Computed values

Ca3AlGeTe2 in R3m, spin-orbit: if heavy
functional: Eliashberg theory (on r²SCAN's linear response, with PBEsol's spin-orbit correction)
Tc (isotropic Migdal–Eliashberg): 0.2 K
anisotropic Eliashberg Tc (r2SCAN, with any spin-orbit correction): 0.2 K
EPC constant λ: 0.38
logarithmic moment ω_log of the Eliashberg spectral function at the r2SCAN level, after any spin-orbit correction: 14.0 meV
γ (r2SCAN, with SOC correction if any): 3.87 mJ/(mol K²)
clean-limit λL (r2SCAN, SOC-corrected where applicable): 135 nm